Simulation summary

- UAuSi (P-6m2): r²SCAN states at Fermi level with spin-orbit coupling 0.84 per eV per atom
- Y2CoIrB2N2 (P-4m2): r²SCAN states at Fermi level with spin-orbit coupling 0.19 per eV per atom, cohesive energy with spin-orbit coupling 6.39 eV/atom
- SrPt2GeSb (P2_1/m): r²SCAN states at Fermi level with spin-orbit coupling 0.39 per eV per atom
- YNi4Pt8 (I4/mmm): r²SCAN states at Fermi level with spin-orbit coupling 0.99 per eV per atom, cohesive energy with spin-orbit coupling 5.23 eV/atom
- MgNiSn (F-43m): r²SCAN states at Fermi level with spin-orbit coupling 0.50 per eV per atom
- ThSn2 (Cmcm): r²SCAN states at Fermi level with spin-orbit coupling 0.33 per eV per atom
- Nb4CTe5 (C2/m): r²SCAN states at Fermi level with spin-orbit coupling 0.30 per eV per atom
- CaHf4Pd5 (P4/mmm): r²SCAN states at Fermi level with spin-orbit coupling 0.80 per eV per atom
- Ba3In4Sn2 (C2/m): r²SCAN states at Fermi level with spin-orbit coupling 0.34 per eV per atom
- La2RhSn3 (Cm): r²SCAN states at Fermi level with spin-orbit coupling 0.74 per eV per atom
- CuPtCrO6 (C2/c): r2SCAN+U states at Fermi level with spin-orbit coupling 0.46 per eV per atom
- Au2P2Se6 (C2/m): r2SCAN+rVV10 states at Fermi level with spin-orbit coupling 0.25 per eV per atom
- Ti2AuAl3 (R-3m): r²SCAN states at Fermi level with spin-orbit coupling 0.65 per eV per atom
- Ti2Ta2In (I4/mmm): r²SCAN states at Fermi level with spin-orbit coupling 0.94 per eV per atom
- AcMg2Au (Cmcm): r²SCAN states at Fermi level with spin-orbit coupling 0.61 per eV per atom
- Ca3In2Sn4 (C2/m): r²SCAN states at Fermi level with spin-orbit coupling 0.18 per eV per atom
- Sr3Ni2Sb4 (C2/m): r2SCAN+rVV10 states at Fermi level with spin-orbit coupling 0.27 per eV per atom
- SrMgAu4Sn2 (R-3m): r²SCAN states at Fermi level with spin-orbit coupling 0.33 per eV per atom
- Hf4Ta2Ga3C3 (C2/c): r²SCAN states at Fermi level with spin-orbit coupling 0.29 per eV per atom
- ordered Ta1.5Nb0.5Co (Fmm2): r²SCAN states at Fermi level with spin-orbit coupling 0.82 per eV per atom, cohesive energy with spin-orbit coupling 6.53 eV/atom
- Sr2Pt4CuSb3 (P-4m2): r²SCAN states at Fermi level with spin-orbit coupling 0.39 per eV per atom
- Ba2PdAuAl6 (R-3m): r²SCAN states at Fermi level with spin-orbit coupling 0.24 per eV per atom
- YbSnF6 (R-3): r²SCAN states at Fermi level with spin-orbit coupling 0.58 per eV per atom
- RbNiUS3 (Cmcm): r²SCAN states at Fermi level with spin-orbit coupling 0.29 per eV per atom
- Sr2Au5Ga3 (Ibam): r²SCAN states at Fermi level with spin-orbit coupling 0.38 per eV per atom
- Pt2RhSe6 (C2/m): r2SCAN+rVV10 states at Fermi level with spin-orbit coupling 0.20 per eV per atom
- AgCuSbS4 (Imma): r²SCAN states at Fermi level with spin-orbit coupling 0.11 per eV per atom
- Co3PtSe8 (C2/m): r2SCAN+rVV10 states at Fermi level with spin-orbit coupling 0.48 per eV per atom
- ScHf5P6 (C2/m): r²SCAN states at Fermi level with spin-orbit coupling 0.37 per eV per atom, cohesive energy with spin-orbit coupling 5.97 eV/atom
- Sc6BiAs2Te3 (C2/m): r²SCAN states at Fermi level with spin-orbit coupling 0.39 per eV per atom
- VFeSb (F-43m): r²SCAN states at Fermi level with spin-orbit coupling 0.22 per eV per atom
- Ti3MoAu (Cmcm): r²SCAN states at Fermi level with spin-orbit coupling 0.65 per eV per atom